ThBrF3 in Pnma, orthorhombic was studied in r²SCAN, where its unit cell volume equals 348.8 Å³ and its number of formula units Z equals 4.

Within GGA-PBEsol, K2ScTlBr6 in R3, rhombohedral is found to have a volume of the conventional unit cell (hexagonal axes, Z = 6) of 2112 Å³.

Within r²SCAN, Mn6Pd6Ge5 in P-62m, hexagonal is found to have a unit cell volume of 258.4 Å³ and a number of formula units Z of 1.

Within r2SCAN+rVV10, Cs2CuP in Cmcm, orthorhombic is found to have a cell volume V (Z = 4) of 509.6 Å³ and a volume per atom of 31.85 Å³.

Within GGA-PBE, SbIn in C2/m is found to have a unit cell volume of 114.9 Å³ and a number of formula units Z of 2.

Within r²SCAN, MgOsGe2 in Cmcm, orthorhombic is found to have a unit cell volume (16 atoms) of 255.0 Å³.

ordered Si0.5Sn0.5 in C2, monoclinic was studied in GGA-PBEsol, where its cell volume equals 527.4 Å³, its number of atoms in the cell equals 20 and its volume per atom equals 26.37 Å³.

InGa3Se3S in Pm, monoclinic was studied in HSE06+D3, where its unit cell volume equals 204.3 Å³, its number of atoms in the cell equals 8 and its volume per atom equals 25.54 Å³.